1. cubic La2Ir2O7 (Fd-3m), P_O defect (next to 4 La), 1 in 28: r²SCAN per-atom volume change ΔV/V_0 2.151 %